1. LiRbS [P4/nmm, #129]: PBEsol, quasi-harmonic to first order, at constant pressure Cp at 300 K (PBEsol) 71.1 J/(mol K)
2. Au2MgPr [P6_3/mmc, #194]: PBEsol, quasi-harmonic to first order, at constant pressure, with the electrons' part, if any Cp at 300 K (PBEsol) 100.8 J/(mol K)
3. Heusler InAg2Er: PBEsol, quasi-harmonic to first order, at constant pressure, with the electrons' part, if any Cp at 300 K (PBEsol) 102.0 J/(mol K)
4. Be2AuTa2 [P4/mbm, #127]: PBEsol, quasi-harmonic to first order, at constant pressure, with the electrons' part, if any Cp at 300 K (PBEsol) 104.0 J/(mol K)
5. AcLaC4 [C2/m, #12]: PBEsol, quasi-harmonic to first order, at constant pressure Cp at 300 K (PBEsol) 121.2 J/(mol K)
6. BaSr [Pm-3m]: PBEsol, quasi-harmonic to first order, at constant pressure, with the electrons' part, if any Cp at 300 K (PBEsol) 52.6 J/(mol K)
7. LiGe [I4_1/a, #88]: PBEsol, quasi-harmonic to first order, at constant pressure, with the electrons' part, if any Cp at 300 K (PBEsol) 46.8 J/(mol K)
8. TbB2C2 [P4/mbm, #127]: PBEsol, quasi-harmonic to first order, at constant pressure, with the electrons' part, if any Cp at 300 K (PBEsol) 72.5 J/(mol K)
9. CdAg [Pnma, #62]: PBEsol, quasi-harmonic to first order, at constant pressure Cp at 300 K (PBEsol) 51.8 J/(mol K)
10. Li5Te2Br [P3m1]: PBEsol, quasi-harmonic to first order, at constant pressure, with the electrons' part, if any Cp at 300 K (PBEsol) 185.6 J/(mol K)
11. CuSiP2 [I-42d, #122]: PBEsol, quasi-harmonic to first order, at constant pressure, with the electrons' part, if any Cp at 300 K (PBEsol) 86.8 J/(mol K)
12. alpha-Ta2C: PBEsol, quasi-harmonic to first order, at constant pressure Cp at 300 K (PBEsol) 60.0 J/(mol K) [experiment: heat capacity = 14.6 cal/(mol K)]